First-principles data

With r²SCAN+U, we obtain for LiCrMo₂O₈ in P-1, #2 (T = 300 K) a frequency at 50% cumulative lattice thermal conductivity for 100 nm grains of 60 1/cm and a frequency at 90% cumulative lattice thermal conductivity for 100 nm grains of 400 1/cm.
Calculations on the point defect Pm_Sr in Sr₂(NO₃)(OH)₃ in P-62m, #189 (in equilibrium with the competing phases the host would decompose into) with r²SCAN with HSE06 band edges (remark: further charges may be stable) yield a formation energy at the VBM for charge state +1 of -1.96 eV.
Calculations on cubic double perovskite Sr₂AlNbO₆ with M06-2X yield a theoretical band gap of 7.98 eV.
With r²SCAN, we obtain for HfMo₃Fe₈ in P3m1, #156 a Drude plasma energy ħΩ_p of 2.34 eV, a Fermi velocity v_F (rms) of 2.16 ×10⁵ m/s, a ρ·λ of 21.1 ×10⁻¹⁶ Ω m², a smallest principal plasma frequency of 2.33 eV, a largest principal plasma frequency of 2.38 eV and a product of bulk resistivity and mean free path (ρ_0λ) along the optimal axis of 20.0 ×10⁻¹⁶ Ω m².
Calculations on CdSe in P4₂/mnm, #136 with HSE yield a theoretical band gap of 1.69 eV. When CdSe (P63mc) is measured, the band gap is 1.7 eV (300 K).
Calculations on Ni2Ir2S5 in P-1 with r²SCAN+rVV10 yield a max. atomic moment of 0.61 μB, a magnetization of 0.00 T and a lowest energy among non-FM spin configurations, referenced to FM of -7 meV per magnetic atom.
Calculations on Pu₂BrCl₄ in R-3m, #166 with r²SCAN+rVV10 yield a magnetic moment at the Pu site of 5.17 μB.
Calculations on a V (110)/Y₂C₃ (110) stack with r²SCAN+rVV10 yield an interfacial work of separation of 3.87 J m⁻², a minimum distance across the interface d_min of 1.95 angstrom and a Φ(film) − Φ(substrate) of 2.37 eV.
Calculations on the point defect Al_Re in K₄Re₂OCl₁₀ in Fmmm, #69 (substituted fraction x = 1/4) with MS1 (remark: not the ground state) yield a net spin magnetic moment per cell of 2 μB and a maximum atom-resolved spin moment of 0.856 μB.
With r²SCAN, we obtain for Sr₂Gd₂O₅ in Pbam, #55 a ρ of 6.57 g/cm^3, an energy relative to the most stable decomposition products of 28 meV/atom and an E_coh of 6.23 eV atom⁻¹.
With optB88-vdW, we obtain for PtTiNb₂S₈ in P3m1, #156 (under 1.5 GPa pressure) a N(E) within ~0.4 eV of E_F of 0.381 states/eV per atom.
With r²SCAN, we obtain for Y₆Mn₂In in Immm, #71 a density of states at the Fermi energy of 0.83 per eV per atom.
With r²SCAN, we obtain for V₄CrRu in Cmmm, #65 a density of states at the Fermi energy of 0.44 per eV per atom.
Calculations on C₁₀H₁₃Br₂N in Fdd2, #43 with r²SCAN+rVV10 yield a m_h* along a of 3.1 m_e, a m*_h,∥c of 4.0 m_e and a m_h* (∥ b) of 4.7 m_e.
With r²SCAN, we obtain for In₃Ga₂P₃Sb₂ in R3m, #160 a min. optical phonon freq. at Γ (imag. as negative) of 26.96 1/cm.
Calculations on Li₂MgZrSe₃S in Pm, #6 with PET-MAD-S 1.6 (machine-learned potential) yield an enthalpy of formation of -1.56 eV atom⁻¹.